Calculated properties

* anatase TiO2: BEEF-vdW conventional cell volume 141.7 Å³, number of formula units Z 4
* Ti2W7 (space group P-3m1): r2SCAN meta-GGA conventional cell volume (Z = 1) 142.2 Å³
* In2Al5As6P (space group R3m): DFT (PBEsol) conventional cell volume (hexagonal axes) 1007 Å³, number of atoms in the cell 42
* ScAgSe2 (space group P-3m1): DFT (PBEsol) conventional cell volume (4 atoms) 83.21 Å³, volume per atom 20.80 Å³
* K2ZnSiTe4 (space group I-42m): r2SCAN meta-GGA conventional cell volume (Z = 2) 514.7 Å³
* Ba2CdB2O6 (space group R-3m): SOGGA conventional cell volume (hexagonal axes) 437.6 Å³, number of formula units Z 3
* α-PbO2-type SnO2 (space group Pbcn): DFT (PBEsol) (remark: doubtful) conventional cell volume 142.5 Å³, number of atoms in the cell 12
* LiRaSeF (space group P4/nmm): r2SCAN+rVV10 conventional cell volume 180.4 Å³, number of formula units Z 2, volume per atom 22.55 Å³